At the HSE06 level, BaAg2SiO3Se (space group Cmm2) (-1% biaxial strain in the (100) plane) shows a calculated band gap of 1.44 eV.

According to r2SCAN, vaterite LuBO3 (space group C2/c) has a calculated band gap of 6.09 eV.

At the HSE06 level, AgIn2AsSe2 (space group Cm) shows a calculated band gap of 0.59 eV.

According to HSE06, Rb2CdHf3O8 (space group R3m) has a calculated band gap of 4.79 eV.

According to HSE06, the calcium vanadium oxide CaV2O4 (space group P21/c) has a calculated band gap of 2.71 eV. Experimentally, CaV2O4 (calcium ferrite type, Pnma) has an optical gap of 0.07 eV (polycrystal, onset of interband conductivity, optical conductivity).

At the HSE06 level, VCl2F2 (space group P2/c) shows a calculated band gap of 2.07 eV.

According to mBJ, KGaGeSeS3 (space group P1) has a calculated band gap of 3.48 eV.

At the DD-RSH-CAM with spin-orbit coupling level, RaPo (space group Fm-3m) shows a calculated band gap of 1.83 eV.